Within r²SCAN+rVV10, SrSeBr (Cmce) is found to have a bandwidth of hyperbolic dispersion of 2.85 eV and an absorptive part ε2 of the interband dielectric function averaged from 800 to 2500 nm of 0.72. Mg6Cu2Zn (Immm, No. 71) was studied in r2SCAN, where its bandwidth of hyperbolic dispersion equals 0.00 eV and its absorptive part ε2 of the interband dielectric function averaged from 800 to 2500 nm equals 77.